DFT results

Compound & Space group & Method & Interband ε2 (3 eV) & Interband ε2 (5 eV) \\
\hline
Cu$_{5}$Ga$_{2}$Zn & I4/mmm, No. 139 & r2SCAN & 7.7 & 7.1 \\